Simulation summary

Pt3Cu3Al2 (Pmmm) was studied in EAM (force field) (remark: doubtful: it relaxed to a cell whose proportions differ from the given one's by over 8%), where its cell volume (Z = 1) equals 108.7 Å³.
Sr5Pt2Pb (I4/mcm) was studied in DFT-r2SCAN, where its cell volume equals 1057 Å³ and its number of atoms in the cell equals 32.
Within DFT-r2SCAN, LiCu2Te2 (Pmma) is found to have a cell volume of 216.1 Å³ and a number of atoms in the cell of 10.
Rh₆HfAs₄ (P6̄m2) was studied in DFT-r2SCAN, where its cell volume (Z = 1) equals 168.0 Å³.
Within DFT-r2SCAN, Pr2FeCoSi6 (Cm) is found to have a cell volume (Z = 2) of 330.0 Å³.
ZnRbAs (P6̄m2) was studied in DFT-r2SCAN, where its cell volume (3 atoms) equals 85.07 Å³.
Within MACE-MPA-0 (machine-learned potential), rhombohedral NiF₃ (R3̄c) is found to have a cell volume (hexagonal axes, 24 atoms) of 298.1 Å³.
Within BLYP, cubic BAs (F4̄3m) is found to have a cell volume (8 atoms) of 115.6 Å³ and a volume per atom of 14.45 Å³.
Within B3LYP, MgO is found to have a cell volume of 75.36 Å³, a number of atoms in the cell of 8 and a volume per atom of 9.420 Å³.
Pb₃Sn₃S₂Te₄ (Pm) was studied in PET-OMat-S (machine-learned potential), where its cell volume equals 382.8 Å³ and its number of atoms in the cell equals 12.
Within DFT-PBE, In₆AuPd₂Rh₂ (P4/mmm) is found to have a cell volume of 213.4 Å³, a number of formula units Z of 1 and a volume per atom of 19.40 Å³.
Within DFT (LDA), PbPd3Se4 (Pmmm) is found to have a cell volume of 186.8 Å³ and a number of atoms in the cell of 8.
Ru₂Bi₅O₁₂ (C2/m) was studied in r2SCAN+rVV10, where its cell volume equals 541.1 Å³ and its number of formula units Z equals 2.
Within DFT-r2SCAN, ordered Ba₀.₅Sr₀.₅O₂ (Amm2) is found to have a cell volume of 229.7 Å³ and a number of atoms in the cell of 12.
Within PBE0, NbLi₃O₄ (Pmn2₁) is found to have a cell volume of 179.5 Å³, a number of atoms in the cell of 16 and a volume per atom of 11.22 Å³.
Within MS-PBEl, CaCrCoC2 (I-4m2) is found to have a cell volume of 124.6 Å³ and a number of atoms in the cell of 10.